Simulation summary

HSE06+BSE gives Ba2ScTaO6 [P4/mmm] a n_BSE(589 nm) of 2.290.